| crystal | symmetry | expt. | method | K0 [GPa] |
|---|---|---|---|---|
| Mg3NPt | Pm-3m | - | r2SCAN | 107 |
| AlN2Ta | P6_3mc | - | r2SCAN | 271 |
| GaInSe2 | P-1 | - | SevenNet-0 (machine-learned potential) | 14 |
| Cl4Cu2KLi | I222 | - | r²SCAN+rVV10 | 18 |
| zinc metasilicate | R3c | ZnSiO3 (ilmenite): bulk modulus = 216 GPa (K' assumed 4, static compression XRD) | PBEsol | 250 |
| Al12Ca | I4/mmm | - | r2SCAN | 78 |
| Ga4S4TeSe | Imm2 | - | LDA | 30 |
| monoclinic Ba2BiO6Ta | - | - | r2SCAN | 137 |
| lithium manganese phosphate | Pnma | - | r²SCAN+U | 92 |
| ZrAu2Zn3 | P6/mmm | - | r2SCAN | 137 |
| Ca2Na2O10Ta3 | I4/mmm | - | r2SCAN | 132 |
| PrFe4P12 | Im-3 | - | rev-vdW-DF2 | 159 |